Zr3HfS4Se4 [P3m1, no. 156], neutral selenium vacancy (next to 1 Hf and 2 Zr), periodic cell with 36 atoms by r2SCAN+D3(BJ) => calculated widest gap near the Fermi level 1.256 eV, calculated gap between filled and empty levels 0.000 eV
C6H5AgN2S [P212121, no. 19] by r2SCAN+rVV10 => mean electron mass 9.50 m_e
Ir2Ba [P6/mmm, no. 191] by DFT-r2SCAN => nearest neighbours (Ir–Ir) 2.44 Å, nearest neighbours (Ba–Ir) 3.50 Å
Ga2Pt2Ba [P4/nmm, no. 129] by DFT-r2SCAN => mean Bader charge (Ba) 1.31 e, mean Bader charge (Pt) -1.14 e, mean Bader charge (Ga) 0.48 e
TiBr2Cl [Amm2, no. 38] by r2SCAN+U+rVV10 => field gradient Vzz (Ti) -9.34 ×10²¹ V/m², field gradient's asymmetry (Ti) 0.06, quadrupole coupling size (Ti) 55.8 MHz, highest NQR line (Ti) 11.9 MHz, field gradient Vzz (Cl) -7.02 ×10²¹ V/m², field gradient's asymmetry (Cl) 0.22
HfO2 [Pca21], Si on Hf's site next to Sr on Hf's site by DFT-HSE06 (remark: the host may rearrange around Si_Hf–Sr_Hf(0); the host may rearrange around Sr_Hf(+2)) => binding energy (positive if they attract) (Fermi level at the host's own trapped hole's level) 0.41 eV
AlGaCdSSe3 [P1, no. 1] by DFT-r2SCAN => lowest optical phonon at the zone centre (negative if imaginary) 66.18 cm⁻¹
Cs8SI3Cl3 [R-3m, no. 166] by r2SCAN+rVV10 => field gradient Vzz (S) -0.111 ×10²¹ V/m², field gradient's asymmetry (S) 0.00, quadrupole coupling size (S) 0.187 MHz, highest NQR line (S) 0.093 MHz, field gradient Vzz (I) -4.07 ×10²¹ V/m², field gradient's asymmetry (I) 0.06